Calculated properties

According to r2SCAN, NaCoNbS3 (space group P2_1/m, no. 11) has an ω_p of 0.64 eV, an RMS Fermi velocity of 1.35 ×10⁵ m/s, a bulk resistivity × electron mean free path of 194 ×10⁻¹⁶ Ω m², a smallest principal plasma frequency of 0.15 eV, a maximum plasma frequency of 1.07 eV and a ρλ product along the best axis of 72.1 ×10⁻¹⁶ Ω m².

According to r2SCAN, IrZn (space group P-6m2) has an ω_p of 7.27 eV, an RMS Fermi velocity of 8.88 ×10⁵ m/s, a bulk resistivity × electron mean free path of 8.52 ×10⁻¹⁶ Ω m², a smallest principal plasma frequency of 6.59 eV, a maximum plasma frequency of 8.46 eV and a ρλ product along the best axis of 6.37 ×10⁻¹⁶ Ω m².

At the r2SCAN level, Na2CePaS4 (space group P2/m, no. 10) shows an ω_p of 0.94 eV, an RMS Fermi velocity of 1.75 ×10⁵ m/s, a bulk resistivity × electron mean free path of 103 ×10⁻¹⁶ Ω m², a smallest principal plasma frequency of 0.74 eV, a maximum plasma frequency of 1.08 eV and a ρλ product along the best axis of 82.5 ×10⁻¹⁶ Ω m².

At the r2SCAN level, La4Pt3Cu (space group Pm, no. 6) shows an ω_p of 3.23 eV, an RMS Fermi velocity of 3.49 ×10⁵ m/s, a bulk resistivity × electron mean free path of 17.7 ×10⁻¹⁶ Ω m², a smallest principal plasma frequency of 2.94 eV, a maximum plasma frequency of 3.63 eV and a ρλ product along the best axis of 13.7 ×10⁻¹⁶ Ω m².